formula; symmetry; functional; result
MoAgCsS₄; P2, no. 3; r2SCAN+rVV10; "unit cell volume (7 atoms) 216.8 Å³; volume per atom 30.97 Å³"
Cd₈Mg; I4/mmm, no. 139; SevenNet-l3i5 (machine-learned potential); unit cell volume (Z = 2) 403.1 Å³
GaIn₃S₄; I4̄2m, no. 121; PBEsol; "unit cell volume 371.8 Å³; number of formula units Z 2"
YPt2In; P63/mmc; r2SCAN; "unit cell volume 161.4 Å³; number of formula units Z 2; volume per atom 20.18 Å³"
MgCaAsI; Pmm2, no. 25; PBE+SOC; "unit cell volume 151.0 Å³; number of atoms in the cell 4"
ThSbTe₂; Cmcm, no. 63; PBEsol; unit cell volume (16 atoms) 484.3 Å³
CoPtZrSi2; F222; HSE06; "unit cell volume 863.8 Å³; number of atoms in the cell 60"
wurtzite zinc sulfide; -; Stillinger-Weber (force field); "unit cell volume (Z = 2) 79.01 Å³; volume per atom 19.75 Å³"
In₃AlAg₄Te₈; C2, no. 5; PBE; "unit cell volume 1092 Å³; number of formula units Z 2"
In₃Tm; Pm3̄m, no. 221; rVV10; "unit cell volume 100.7 Å³; number of formula units Z 1"
gadolinium oxide; P4̄m2, no. 115; PBEsol; "unit cell volume (5 atoms) 79.61 Å³; volume per atom 15.92 Å³"
Fe₂Na₃F₇; I4/mmm, no. 139; PBE+U; "unit cell volume (24 atoms) 339.1 Å³; volume per atom 14.13 Å³"
CsRbCdBr4; Ama2; r2SCAN+rVV10; "unit cell volume 1082 Å³; number of formula units Z 4"
FeCaN; P4₂/mmc, no. 131; r2SCAN; "unit cell volume 93.78 Å³; number of atoms in the cell 6"
In₄Al₂Ca₃; C2/m, no. 12; PBEsol; "unit cell volume 441.3 Å³; number of formula units Z 2; volume per atom 24.51 Å³"
theta-tantalum nitride; P6̄m2, no. 187; LDA; "unit cell volume 20.89 Å³; number of atoms in the cell 2"
GaAl₅PN₅; Cm, no. 8; SevenNet-l3i5 (machine-learned potential); "unit cell volume 288.8 Å³; number of formula units Z 2"
Mg₁₆LaLi₁₂; I4̄3m, no. 217; r2SCAN; "unit cell volume 1292 Å³; number of atoms in the cell 58"
copper selenite; Pnma, no. 62; r2SCAN+U; "unit cell volume 298.4 Å³; number of atoms in the cell 20"
La₂B₄O₈BrCl; P1, no. 1; PBEsol; "unit cell volume 217.3 Å³; number of formula units Z 1"
Mo₃Ta₃C₅N; P2, no. 3; HSE06; unit cell volume (12 atoms) 127.7 Å³
Ta₃ZrSi₄; Pmmm, no. 47; PBEsol; "unit cell volume 127.8 Å³; number of atoms in the cell 8; volume per atom 15.98 Å³"
InY₃; P4/mmm, no. 123; PBEsol; unit cell volume (4 atoms) 114.5 Å³
KTlTe2; I4/mcm; HSE06; "unit cell volume 576.5 Å³; number of atoms in the cell 16"
zircon-type yttrium arsenate; -; r2SCAN0; unit cell volume (Z = 4) 309.4 Å³
HgAg₂Sc₃; P4/mmm, no. 123; HSE06; "unit cell volume 123.8 Å³; number of formula units Z 1"
La₂NaC₃O₉F; P6̄m2, no. 187; LDA; unit cell volume (16 atoms) 185.3 Å³
In₃Ni₂Y; Cmcm, no. 63; r2SCAN; unit cell volume (Z = 4) 458.9 Å³
Co₂U; Fd3̄m, no. 227; PBEsol; "unit cell volume 315.5 Å³; number of formula units Z 8"
SnSiSe₃; Cc, no. 9; rev-vdW-DF2; unit cell volume (Z = 8) 1163 Å³
Ta2VPt; P4/mmm; HSE06; unit cell volume (4 atoms) 64.01 Å³
WHfGe₂Si₂; C2, no. 5; r2SCAN; "unit cell volume 188.0 Å³; number of formula units Z 2"